triclinic Cu3Rb7O8 [P1, no. 1] was studied in r2SCAN, where its conduction-band effective mass equals 13.00 m_e.
tetragonal LiCmMo2O8 [I-4, no. 82] was studied in r2SCAN, where its conduction-band effective mass equals 2.50 m_e.
Within r2SCAN+rVV10, hexagonal AcTeF [P-6m2, no. 187] is found to have a conduction-band effective mass of 0.32 m_e.
Within r2SCAN, monoclinic TaRaF7 [P2_1/m, no. 11] is found to have a conduction-band effective mass of 17.00 m_e.
tetragonal AlGaAg2Se4 [I-4, no. 82] was studied in MVS, where its conduction-band effective mass equals 0.19 m_e.
Within r2SCAN, monoclinic Y2OC2N4 [C2/c, no. 15] is found to have a conduction-band effective mass of 1.60 m_e.
Rb2BrF [P4/nmm] was studied in r2SCAN+rVV10, where its conduction-band effective mass equals 0.46 m_e.
monoclinic BaGe2O5 [C2/c, no. 15] was studied in r2SCAN, without spin-orbit coupling, over all directions, where its conduction-band effective mass equals 0.47 m_e.
Within r2SCAN, MgTaNbO6 [P21212] is found to have a conduction-band effective mass of 15.00 m_e.
Within r2SCAN+rVV10, PdSb2F12 [P-1] is found to have a conduction-band effective mass of 6.70 m_e.
Within r2SCAN, SrMgBi4O8 [Cm] is found to have a conduction-band effective mass of 0.63 m_e.
Within r2SCAN+rVV10, monoclinic K5H3Br2 [C2/m, no. 12] is found to have a conduction-band effective mass of 0.66 m_e.
Within rVV10, PSeCl [P21/m] is found to have a conduction-band effective mass of 0.59 m_e.
Within LDA, rhombohedral MgBaC2N4 [R-3m, no. 166] is found to have a conduction-band effective mass of 0.71 m_e.
Within r2SCAN+rVV10, monoclinic AgYBaTe2Se [C2/m, no. 12] is found to have a conduction-band effective mass of 0.65 m_e.
Within r2SCAN+rVV10, HgZnCl2 [I4/mcm] is found to have a conduction-band effective mass of 0.66 m_e.
Within r2SCAN, orthorhombic AuS2Cl [C222_1, no. 20] (-0.5% uniaxial deformation along [100]) is found to have a conduction-band effective mass of 0.52 m_e.
monoclinic Sc2Li2STe3 [C2, no. 5] was studied in PBEsol, where its conduction-band effective mass equals 1.10 m_e.
Within PBEsol, tetragonal TaAsO5 [P4/nmm, no. 129] is found to have a conduction-band effective mass of 0.79 m_e.
Within r2SCAN+rVV10, monoclinic C6H4CaN2O5 [P2_1/c, no. 14] is found to have a conduction-band effective mass of 2.90 m_e.
Within PBEsol+SOC, trigonal InBaSiH [P3m1, no. 156] is found to have a conduction-band effective mass of 0.31 m_e.
Within r2SCAN, triclinic BiAgCsF6 [P1, no. 1] is found to have a conduction-band effective mass of 47.00 m_e.
Within r2SCAN, triclinic Sr2HIO6 [P1, no. 1] is found to have a conduction-band effective mass of 0.65 m_e.
monoclinic SnMg2GeO6 [C2/m, no. 12] (1/1 superlattice) was studied in MS0, where its conduction-band effective mass equals 0.28 m_e.
tetragonal CdPb4TeSe4 [I4/m, no. 87] was studied in r2SCAN, where its conduction-band effective mass equals 0.21 m_e.
K5Na3Cl8 [R-3m] was studied in r2SCAN+rVV10, where its conduction-band effective mass equals 0.44 m_e.
orthorhombic TiThCeN4 [Cmcm, no. 63] was studied in r2SCAN, where its conduction-band effective mass equals 2.50 m_e.
trigonal MoCdLiF6 [P-31c, no. 163] was studied in r2SCAN+U, where its conduction-band effective mass equals 0.61 m_e.
monoclinic Y2PmTl3S6 [C2/m, no. 12] was studied in r2SCAN+rVV10, where its conduction-band effective mass equals 1.00 m_e.
PbBi2Po2S2 [R-3m] was studied in r2SCAN+rVV10, where its conduction-band effective mass equals 0.09 m_e.
Within r2SCAN+U+rVV10, rhombohedral NiCa3Cl8 [R-3m, no. 166] is found to have a conduction-band effective mass of 6.30 m_e.
Within r2SCAN+rVV10, tetragonal VP2H8Br6 [I4/m, no. 87] is found to have a conduction-band effective mass of 3.40 m_e.